Simulation summary

* Y₄PTe₃ (space group Pm3̄m): DFT-LDA volume of the unit cell (Z = 1) 206.8 Å³
* A15 Mo₃Si (space group Pm3̄n): GGA-PBEsol unit cell volume 114.9 Å³, number of formula units Z 2
* Zr₃Th (space group Pm3̄m): r2SCAN+rVV10 conventional cell volume (Z = 1) 99.84 Å³, volume per atom 24.96 Å³
* LuYP₄C₄ (space group P4/m): r2SCAN meta-GGA unit cell volume (10 atoms) 155.5 Å³, volume per atom 15.55 Å³
* RhIn2 (space group P4/mmm): BEEF-vdW conventional cell volume (Z = 1) 66.87 Å³
* PdPtHf₂Ge₂ (space group Cm): GGA-PBEsol cell volume (Z = 2) 225.9 Å³
* Ge₂ZrHfO₆ (space group Pmm2): PET-MAD-S 1.6 (machine-learned potential) cell volume V 139.0 Å³, number of formula units Z 1
* Al₄GeSb₂Se (space group I4̄2m): GGA-PBEsol conventional cell volume (Z = 2) 422.0 Å³
* Ru₂Y₂O₇ pyrochlore: r2SCAN meta-GGA unit cell volume 1045 Å³, number of atoms in the cell 88, volume per atom 11.88 Å³
* Cr₃Ge (space group Pm3̄n): GGA-PBEsol unit cell volume 92.80 Å³, number of formula units Z 2, volume per atom 11.60 Å³
* TlInH₆ (space group Fm3̄m): SevenNet-0 (machine-learned potential) volume of the unit cell (32 atoms) 458.9 Å³
* Cu3Nb2O8 (space group P-1): SevenNet-l3i5 (machine-learned potential) (remark: not the ground state) unit cell volume (13 atoms) 159.1 Å³
* tetragonal SiS₂: r2SCAN meta-GGA unit-cell volume (Z = 4) 268.2 Å³
* In2Ga4Te5Se (space group Cm): HSE06+D3 volume of the conventional unit cell (Z = 2) 760.1 Å³
* AlZnRhIr (space group F4̄3m): HSEsol+SOC unit-cell volume (Z = 4) 208.2 Å³
* SnInCu (space group F4̄3m): r2SCAN-L unit cell volume 260.9 Å³, number of atoms in the cell 12
* Ru5Os3PdPt (space group R3m): HSE06+D3 unit cell volume (hexagonal axes) 399.6 Å³, number of atoms in the cell 30
* PtS₂ (space group P3̄m1): GFN1-xTB (tight binding) unit-cell volume 48.49 Å³, number of atoms in the cell 3, volume per atom 16.16 Å³
* Ni₄Co₁₁ (space group P4₂/mnm): r2SCAN meta-GGA cell volume (30 atoms) 324.6 Å³
* Li₆PO₅I (space group F4̄3m): r2SCAN meta-GGA volume of the conventional unit cell 590.5 Å³, number of formula units Z 4
* Ti₃Al₂MgO₁₀ (space group Amm2): r2SCAN meta-GGA unit cell volume 344.3 Å³, number of formula units Z 2, volume per atom 10.76 Å³
* ZrSc₂SrO₆ (space group P3̄m1): PET-OMAD-S (machine-learned potential) unit-cell volume (Z = 1) 134.2 Å³
* Fr2BaSrF6 (space group Fm-3m): GGA-PBEsol volume of the unit cell 936.3 Å³, number of atoms in the cell 40
* CoF₃ (space group C2/m): r2SCAN+U cell volume V (32 atoms) 405.8 Å³
* Ga₆InN₂Sb₅ (space group R3m): GGA-PBEsol cell volume (hexagonal axes) 1018 Å³, number of atoms in the cell 42
* AgCl₂ (space group C2/m): r2SCAN+rVV10 cell volume V (Z = 2) 143.5 Å³
* ZrS (space group P63/mmc): LAK conventional cell volume (4 atoms) 73.25 Å³
* rhombohedral CuLaO₃: SevenNet-l3i5 (machine-learned potential) unit cell volume (hexagonal axes) 353.8 Å³, number of formula units Z 6
* BaHfN2 (space group P4/nmm): r2SCAN meta-GGA volume of the conventional unit cell 143.5 Å³, number of formula units Z 2, volume per atom 17.94 Å³
* Ti₃ScC₄ (space group Cmmm): GFN1-xTB (tight binding) unit-cell volume 160.4 Å³, number of formula units Z 2, volume per atom 10.03 Å³
* LaSbTe₃ (space group Ama2): r2SCAN+rVV10 volume of the unit cell (40 atoms) 1279 Å³
* Si3GeO8 (space group R-3): GGA-PBEsol unit cell volume (hexagonal axes, 36 atoms) 276.8 Å³